DFT-r2SCAN run on Ga2MoO4(SeO3)2 (space group Pnma) finished: isochoric molar heat capacity at 50 K = 45 J/(mol K), isochoric molar heat capacity at 100 K = 117 J/(mol K), isochoric molar heat capacity at 200 K = 218 J/(mol K), isochoric molar heat capacity at 298 K = 274 J/(mol K), isochoric molar heat capacity at 600 K = 340 J/(mol K), isochoric molar heat capacity at 1000 K = 362 J/(mol K)
DFT-r2SCAN run on CaPtIn2 (space group Cmcm, no. 63) finished: isochoric molar heat capacity at 50 K = 44.8 J/(mol K), isochoric molar heat capacity at 100 K = 78.0 J/(mol K), isochoric molar heat capacity at 200 K = 93.2 J/(mol K), isochoric molar heat capacity at 298 K = 96.8 J/(mol K), isochoric molar heat capacity at 600 K = 99.2 J/(mol K), isochoric molar heat capacity at 1000 K = 99.6 J/(mol K)
DFT-r2SCAN run on perovskite samarium scandate (SmScO3) finished: isochoric molar heat capacity at 50 K = 15.0 J/(mol K), isochoric molar heat capacity at 100 K = 40.0 J/(mol K), isochoric molar heat capacity at 200 K = 79.5 J/(mol K), isochoric molar heat capacity at 298 K = 99.0 J/(mol K), isochoric molar heat capacity at 600 K = 117.0 J/(mol K), isochoric molar heat capacity at 1000 K = 122.0 J/(mol K)
DFT-r2SCAN run on cadmium oxide (CdO) (space group P63mc, no. 186) finished: isochoric molar heat capacity at 50 K = 14.0 J/(mol K), isochoric molar heat capacity at 100 K = 23.2 J/(mol K), isochoric molar heat capacity at 200 K = 36.4 J/(mol K), isochoric molar heat capacity at 298 K = 42.6 J/(mol K), isochoric molar heat capacity at 600 K = 47.8 J/(mol K), isochoric molar heat capacity at 1000 K = 49.2 J/(mol K); vs expt.: CdO (Fm-3m): heat capacity = 43.43 J/(mol K)
DFT-r2SCAN run on Cs2Li3GaO4 (space group Ibam, no. 72) finished: isochoric molar heat capacity at 50 K = 48 J/(mol K), isochoric molar heat capacity at 100 K = 93 J/(mol K), isochoric molar heat capacity at 200 K = 163 J/(mol K), isochoric molar heat capacity at 298 K = 200 J/(mol K), isochoric molar heat capacity at 600 K = 235 J/(mol K), isochoric molar heat capacity at 1000 K = 244 J/(mol K)
r2SCAN+rVV10 run on PuBr3-type neodymium bromide (NdBr3) finished: isochoric molar heat capacity at 50 K = 46.8 J/(mol K), isochoric molar heat capacity at 100 K = 79.2 J/(mol K), isochoric molar heat capacity at 200 K = 94.0 J/(mol K), isochoric molar heat capacity at 298 K = 97.2 J/(mol K), isochoric molar heat capacity at 600 K = 99.2 J/(mol K), isochoric molar heat capacity at 1000 K = 99.6 J/(mol K); vs expt.: heat capacity = 99.1 J/(mol K) (298.15 K)
DFT-r2SCAN run on ordered MgSiAs0.5P1.5 (space group C2, no. 5) finished: isochoric molar heat capacity at 50 K = 14.8 J/(mol K), isochoric molar heat capacity at 100 K = 38.8 J/(mol K), isochoric molar heat capacity at 200 K = 70.8 J/(mol K), isochoric molar heat capacity at 298 K = 84.0 J/(mol K), isochoric molar heat capacity at 600 K = 95.6 J/(mol K), isochoric molar heat capacity at 1000 K = 98.0 J/(mol K)
r2SCAN+U run on NaNi(SO4)F·2H2O (space group P21/m, no. 11) finished: isochoric molar heat capacity at 50 K = 36 J/(mol K), isochoric molar heat capacity at 100 K = 91 J/(mol K), isochoric molar heat capacity at 200 K = 162 J/(mol K), isochoric molar heat capacity at 298 K = 206 J/(mol K), isochoric molar heat capacity at 600 K = 270 J/(mol K), isochoric molar heat capacity at 1000 K = 301 J/(mol K)
DFT-r2SCAN run on Mn2C (space group Pnnm, no. 58) finished: isochoric molar heat capacity at 50 K = 7.2 J/(mol K), isochoric molar heat capacity at 100 K = 25.2 J/(mol K), isochoric molar heat capacity at 200 K = 47.4 J/(mol K), isochoric molar heat capacity at 298 K = 58.5 J/(mol K), isochoric molar heat capacity at 600 K = 69.9 J/(mol K), isochoric molar heat capacity at 1000 K = 72.9 J/(mol K)
DFT-r2SCAN run on Sr4OF6 (space group P42/nmc, no. 137) finished: isochoric molar heat capacity at 50 K = 50 J/(mol K), isochoric molar heat capacity at 100 K = 138 J/(mol K), isochoric molar heat capacity at 200 K = 221 J/(mol K), isochoric molar heat capacity at 298 K = 248 J/(mol K), isochoric molar heat capacity at 600 K = 267 J/(mol K), isochoric molar heat capacity at 1000 K = 272 J/(mol K)
DFT-r2SCAN run on gadolinium pyrosilicate (Gd2Si2O7) (space group P21/c, no. 14) finished: isochoric molar heat capacity at 50 K = 30 J/(mol K), isochoric molar heat capacity at 100 K = 77 J/(mol K), isochoric molar heat capacity at 200 K = 146 J/(mol K), isochoric molar heat capacity at 298 K = 188 J/(mol K), isochoric molar heat capacity at 600 K = 243 J/(mol K), isochoric molar heat capacity at 1000 K = 262 J/(mol K)
DFT-r2SCAN run on CrVO4-type indium phosphate (InPO4) finished: isochoric molar heat capacity at 50 K = 15.0 J/(mol K), isochoric molar heat capacity at 100 K = 40.2 J/(mol K), isochoric molar heat capacity at 200 K = 76.8 J/(mol K), isochoric molar heat capacity at 298 K = 98.4 J/(mol K), isochoric molar heat capacity at 600 K = 129.6 J/(mol K), isochoric molar heat capacity at 1000 K = 141.6 J/(mol K)